Simulation summary

orthorhombic SnGeO₂ in Imma by vdW-DF-C09 => conventional cell volume 511.7 Å³, number of formula units Z 8